First-principles data

* Al2SbAs (#122), carriers: holes, per-atom: 0.05: r2SCAN r2SCAN superconducting transition temperature at a doping of 0.05 holes per atom 0.2 K, r2SCAN superconducting transition temperature from anisotropic theory with 0.05 holes per atom 0.2 K, EPC constant λ at a p-type doping level of 0.05 holes/atom (r2SCAN) 0.34, Allen–Dynes log-average phonon frequency (0.05 holes/atom, r2SCAN) 17.0 meV